Calculated properties

Pm-3m TmIn3(100) on I-4 Ni3P(110); r2SCAN+rVV10; work per unit area to separate the interface into two free surfaces: 2.48 J/m^2; minimum distance across the interface d_min: 2.53 Å; contact potential difference V_CPD: -1.30 eV
monoclinic Ni₃Sn₄(001)/tetragonal CdZnTe₂(001) [zincblende (100)] interface; r2SCAN+rVV10 (remark: this method failed a lab check: work of separation); work per unit area to separate the interface into two free surfaces: 0.824 J/m^2
hexagonal Zn(0001)/monoclinic LaTaO₄(001) interface; r2SCAN+rVV10 (remark: this method failed a lab check: work of separation); work per unit area to separate the interface into two free surfaces: 0.66 J/m^2
L21 Co₂FeAl(110)/tetragonal InGaP₂(100) [zincblende (110)] interface; r2SCAN+rVV10 (remark: this method failed a lab check: work of separation); work per unit area to separate the interface into two free surfaces: 2.54 J/m^2
cubic CdSe(110)/orthorhombic BaNb₂O₆(010) interface; r2SCAN+rVV10; work per unit area to separate the interface into two free surfaces: 0.71 J/m^2; minimum distance across the interface d_min: 2.21 Å; interfacial dipole shift: 0.49 eV
fcc Au(111)/orthorhombic ZnSiN₂(120) interface; r2SCAN+rVV10 (remark: this method failed a lab check: work of separation); work per unit area to separate the interface into two free surfaces: 1.80 J/m^2
monoclinic Pt₆Si₅(001)/cubic Sr₃SnO(100) interface, fit 2; r2SCAN+rVV10; work per unit area to separate the interface into two free surfaces: 2.00 J/m^2; minimum distance across the interface d_min: 3.07 Å; contact potential difference V_CPD: 2.21 eV
Cd(0001) on B-ended VB2(0001) (aluminium diboride structure); r2SCAN+rVV10; reversible work per unit area to separate the interface into two free surfaces: 1.57 J/m^2; work of adhesion (capped at twice the metal surface energy): 0.92 J/m^2; wetting angle θ: 0 °; interfacial spacing d: 2.45 Å